formula  symmetry  theory  result
tetragonal Cl2FRbV  P4/mmm  r2SCAN+U  volume of the unit cell 108.1 Å³; number of atoms in the cell 5
trigonal AlFe2Tb  P-3m1  r²SCAN  cell volume V 403.9 Å³; number of formula units Z 6
SiGe7  R3  GFN1-xTB (tight binding)  unit-cell volume (hexagonal axes) 533.3 Å³; number of atoms in the cell 24
triclinic Ga3N20NiO56  P1  r2SCAN+rVV10  volume of the unit cell (80 atoms) 968.8 Å³; volume per atom 12.11 Å³
monoclinic O4TiZr  P21/m  PBEsol  volume of the conventional unit cell 136.1 Å³; number of atoms in the cell 12; volume per atom 11.35 Å³
orthorhombic Al4AsSb3  Cmmm  r²SCAN  volume of the conventional unit cell (16 atoms) 334.5 Å³
orthorhombic Si2TiZr  Pmn21  PBEsol  volume of the conventional unit cell 127.3 Å³; number of formula units Z 2
monoclinic Hg4MgSTe4  Cm  PBEsol  cell volume V 649.3 Å³; number of atoms in the cell 20
cubic In3LuO6  Ia-3  r²SCAN  volume of the conventional unit cell (Z = 8) 1070 Å³; volume per atom 13.38 Å³
orthorhombic CdGaInTe4  P222  PBEsol  unit cell volume (Z = 1) 231.9 Å³; volume per atom 33.13 Å³
rhombohedral AlAsNTl  R3m  BEEF-vdW  cell volume (hexagonal axes) 475.8 Å³; number of formula units Z 6; volume per atom 19.83 Å³
cubic La2MnS6Ti  Fm-3m  PBEsol  volume of the unit cell 774.8 Å³; number of formula units Z 4
PbCuF6  P-1  r2SCAN+U+rVV10  cell volume (Z = 1) 104.8 Å³
tetragonal Au2NiPdSb8  I4/mmm  MACE-MPA-0 (machine-learned potential)  cell volume V (24 atoms) 606.3 Å³
rhombohedral C7Si6Sn  R3m  PET-MAD-S 1.6+D3(BJ) (machine-learned potential)  conventional cell volume (hexagonal axes) 463.9 Å³; number of atoms in the cell 42; volume per atom 11.05 Å³
Ti3RuZn4  P4/mmm  HSEsol  unit cell volume 117.5 Å³; number of formula units Z 1
Zn2SiTe4  I-42m  r²SCAN  unit-cell volume (14 atoms) 427.1 Å³
orthorhombic BaCu2Ga5  Immm  r²SCAN  cell volume V 299.5 Å³; number of formula units Z 2
tetragonal Cs2H4Mg  I4/mmm  r²SCAN  volume of the unit cell 273.4 Å³; number of atoms in the cell 14
rock-salt PbTe  -  r²SCAN  unit-cell volume 278.9 Å³; number of formula units Z 4
LiScRhBi  F-43m  PBEsol  cell volume V (16 atoms) 273.6 Å³
monoclinic F7GeKSr  C2  r²SCAN  conventional cell volume (Z = 4) 619.6 Å³
tetragonal Al3Ti4  I4/mmm  rSCAN  unit cell volume (14 atoms) 229.4 Å³
monoclinic Ag2HfMgS4  P2/m  r2SCAN+rVV10  volume of the conventional unit cell (Z = 1) 152.6 Å³; volume per atom 19.08 Å³